Calculated properties

r2SCAN gives Ag₂BeSiTe₄ (I4̄) a lattice thermal conductivity along a at 300 K by the Boltzmann equation in r2SCAN of 1.66 W/(m K), a lattice thermal conductivity along b at 300 K by the Boltzmann equation in r2SCAN of 1.66 W/(m K), a lattice thermal conductivity along c at 300 K by the Boltzmann equation in r2SCAN of 1.42 W/(m K), a free path beyond which half of the heat is carried at 300 K by the Boltzmann equation in r2SCAN of 57.8 nm, a mean lattice thermal conductivity with one isotope of each element at 300 K by the Boltzmann equation in r2SCAN of 1.60 W/(m K) and a share of the heat-carrying phonons' scattering that is by four-phonon collisions at 300 K by the Boltzmann equation in r2SCAN of 19.5 %. r2SCAN+rVV10 gives Mg₂In₂S₅ (P3̄m1) a lattice thermal conductivity along a at 300 K by the Boltzmann equation in r2SCAN of 7.93 W/(m K), a lattice thermal conductivity along b at 300 K by the Boltzmann equation in r2SCAN of 7.93 W/(m K), a lattice thermal conductivity along c at 300 K by the Boltzmann equation in r2SCAN of 1.34 W/(m K), a free path beyond which half of the heat is carried at 300 K by the Boltzmann equation in r2SCAN of 35.0 nm, a mean lattice thermal conductivity with one isotope of each element at 300 K by the Boltzmann equation in r2SCAN of 5.79 W/(m K) and a share of the heat-carrying phonons' scattering that is by four-phonon collisions at 300 K by the Boltzmann equation in r2SCAN of 11.8 %. r2SCAN predicts that chalcopyrite BeSnAs₂ has a lattice thermal conductivity along a at 300 K by the Boltzmann equation in r2SCAN of 26.68 W/(m K), a lattice thermal conductivity along b at 300 K by the Boltzmann equation in r2SCAN of 26.68 W/(m K), a lattice thermal conductivity along c at 300 K by the Boltzmann equation in r2SCAN of 24.04 W/(m K), a free path beyond which half of the heat is carried at 300 K by the Boltzmann equation in r2SCAN of 235.9 nm, a mean lattice thermal conductivity with one isotope of each element at 300 K by the Boltzmann equation in r2SCAN of 27.61 W/(m K) and a share of the heat-carrying phonons' scattering that is by four-phonon collisions at 300 K by the Boltzmann equation in r2SCAN of 7.6 %. r2SCAN gives beta-Li₃TaO₄ a lattice thermal conductivity along a at 300 K by the Boltzmann equation in r2SCAN of 2.85 W/(m K), a lattice thermal conductivity along b at 300 K by the Boltzmann equation in r2SCAN of 2.85 W/(m K), a lattice thermal conductivity along c at 300 K by the Boltzmann equation in r2SCAN of 3.04 W/(m K), a free path beyond which half of the heat is carried at 300 K by the Boltzmann equation in r2SCAN of 27.2 nm, a mean lattice thermal conductivity with one isotope of each element at 300 K by the Boltzmann equation in r2SCAN of 2.92 W/(m K) and a share of the heat-carrying phonons' scattering that is by four-phonon collisions at 300 K by the Boltzmann equation in r2SCAN of 8.2 %. r2SCAN+rVV10 predicts that Se₁₁S (C2) has a lattice thermal conductivity along a at 300 K by the Boltzmann equation in r2SCAN of 0.70 W/(m K), a lattice thermal conductivity along b at 300 K by the Boltzmann equation in r2SCAN of 0.79 W/(m K), a lattice thermal conductivity along c at 300 K by the Boltzmann equation in r2SCAN of 2.89 W/(m K), a free path beyond which half of the heat is carried at 300 K by the Boltzmann equation in r2SCAN of 11.5 nm, a mean lattice thermal conductivity with one isotope of each element at 300 K by the Boltzmann equation in r2SCAN of 1.47 W/(m K) and a share of the heat-carrying phonons' scattering that is by four-phonon collisions at 300 K by the Boltzmann equation in r2SCAN of 10.0 %. r2SCAN+rVV10 gives Bi₂Se₂S (R3̄m) a lattice thermal conductivity along a at 300 K by the Boltzmann equation in r2SCAN of 3.06 W/(m K), a lattice thermal conductivity along b at 300 K by the Boltzmann equation in r2SCAN of 3.06 W/(m K), a lattice thermal conductivity along c at 300 K by the Boltzmann equation in r2SCAN of 0.92 W/(m K), a free path beyond which half of the heat is carried at 300 K by the Boltzmann equation in r2SCAN of 33.9 nm, a mean lattice thermal conductivity with one isotope of each element at 300 K by the Boltzmann equation in r2SCAN of 2.35 W/(m K) and a share of the heat-carrying phonons' scattering that is by four-phonon collisions at 300 K by the Boltzmann equation in r2SCAN of 8.0 %. r2SCAN gives zinc-blende GaAs (F-43m) a lattice thermal conductivity along a at 300 K by the Boltzmann equation in r2SCAN of 44.31 W/(m K), a lattice thermal conductivity along b at 300 K by the Boltzmann equation in r2SCAN of 44.31 W/(m K), a lattice thermal conductivity along c at 300 K by the Boltzmann equation in r2SCAN of 44.31 W/(m K), a free path beyond which half of the heat is carried at 300 K by the Boltzmann equation in r2SCAN of 180.4 nm, a mean lattice thermal conductivity with one isotope of each element at 300 K by the Boltzmann equation in r2SCAN of 45.36 W/(m K) and a share of the heat-carrying phonons' scattering that is by four-phonon collisions at 300 K by the Boltzmann equation in r2SCAN of 10.3 %. In the lab, GaAs (F-43m) shows a thermal conductivity of 0.46 W/(cm K) (high resistivity) and a thermal conductivity of 0.46 W/(cm K), or 46 W/(m K) (300 K). r2SCAN+rVV10 predicts that Y₂PbTe (I4₁/amd) (remark: without scattering by electrons; metallic, and in good metals electrons carry most of the heat; the lattice part leaves out scattering by electrons, so may be too high) has a lattice thermal conductivity along a at 300 K by the Boltzmann equation in r2SCAN of 18.68 W/(m K), a lattice thermal conductivity along b at 300 K by the Boltzmann equation in r2SCAN of 18.68 W/(m K), a lattice thermal conductivity along c at 300 K by the Boltzmann equation in r2SCAN of 9.45 W/(m K), a mean lattice thermal conductivity with one isotope of each element at 300 K by the Boltzmann equation in r2SCAN of 15.93 W/(m K) and a lattice thermal conductivity in its best direction at 300 K by the Boltzmann equation in r2SCAN of 18.68 W/(m K). r2SCAN+rVV10 predicts that ZrSnO4 (Cmmm) has a lattice thermal conductivity along a at 300 K by the Boltzmann equation in r2SCAN of 25.02 W/(m K), a lattice thermal conductivity along b at 300 K by the Boltzmann equation in r2SCAN of 26.44 W/(m K), a lattice thermal conductivity along c at 300 K by the Boltzmann equation in r2SCAN of 40.00 W/(m K), a free path beyond which half of the heat is carried at 300 K by the Boltzmann equation in r2SCAN of 62.4 nm, a mean lattice thermal conductivity with one isotope of each element at 300 K by the Boltzmann equation in r2SCAN of 31.37 W/(m K) and a share of the heat-carrying phonons' scattering that is by four-phonon collisions at 300 K by the Boltzmann equation in r2SCAN of 3.8 %. r2SCAN+rVV10 gives HfSe₂ (P3̄m1) a lattice thermal conductivity along a at 300 K by the Boltzmann equation in r2SCAN of 11.35 W/(m K), a lattice thermal conductivity along b at 300 K by the Boltzmann equation in r2SCAN of 11.35 W/(m K), a lattice thermal conductivity along c at 300 K by the Boltzmann equation in r2SCAN of 2.16 W/(m K), a free path beyond which half of the heat is carried at 300 K by the Boltzmann equation in r2SCAN of 69.0 nm, a mean lattice thermal conductivity with one isotope of each element at 300 K by the Boltzmann equation in r2SCAN of 8.37 W/(m K) and a share of the heat-carrying phonons' scattering that is by four-phonon collisions at 300 K by the Boltzmann equation in r2SCAN of 6.6 %. r2SCAN+rVV10 predicts that ZnAlSbS (R3m) has a lattice thermal conductivity along a at 300 K by the Boltzmann equation in r2SCAN of 5.78 W/(m K), a lattice thermal conductivity along b at 300 K by the Boltzmann equation in r2SCAN of 5.78 W/(m K), a lattice thermal conductivity along c at 300 K by the Boltzmann equation in r2SCAN of 7.05 W/(m K), a free path beyond which half of the heat is carried at 300 K by the Boltzmann equation in r2SCAN of 62.7 nm, a mean lattice thermal conductivity with one isotope of each element at 300 K by the Boltzmann equation in r2SCAN of 6.28 W/(m K) and a share of the heat-carrying phonons' scattering that is by four-phonon collisions at 300 K by the Boltzmann equation in r2SCAN of 17.8 %. r2SCAN+rVV10 gives MgCd2Te3 (Cc) a lattice thermal conductivity along a at 300 K by the Boltzmann equation in r2SCAN of 3.65 W/(m K), a lattice thermal conductivity along b at 300 K by the Boltzmann equation in r2SCAN of 3.30 W/(m K), a lattice thermal conductivity along c at 300 K by the Boltzmann equation in r2SCAN of 3.57 W/(m K), a free path beyond which half of the heat is carried at 300 K by the Boltzmann equation in r2SCAN of 171.4 nm, a mean lattice thermal conductivity with one isotope of each element at 300 K by the Boltzmann equation in r2SCAN of 3.52 W/(m K) and a share of the heat-carrying phonons' scattering that is by four-phonon collisions at 300 K by the Boltzmann equation in r2SCAN of 25.7 %.